First-principles data

α-divanadium pentoxide [#59] / r2SCAN+rVV10 / electron density-of-states effective mass 3.10 mₑ / smallest principal value of the conduction-band effective mass tensor 1.74 mₑ / largest principal value of the conduction-band effective mass tensor 5.74 mₑ / CB to CB+1 separation ΔE at the CBM k-point 0.16 eV / hole density-of-states effective mass 5.46 mₑ / lowest hole effective mass in any crystal direction 1.15 mₑ
rubidium tribromoplumbate [#63] / r2SCAN+rVV10 / electron density-of-states effective mass 1.02 mₑ / smallest principal value of the conduction-band effective mass tensor 0.33 mₑ / largest principal value of the conduction-band effective mass tensor 1.33 mₑ / CB to CB+1 separation ΔE at the CBM k-point 0.02 eV / hole density-of-states effective mass 1.20 mₑ / lowest hole effective mass in any crystal direction 0.45 mₑ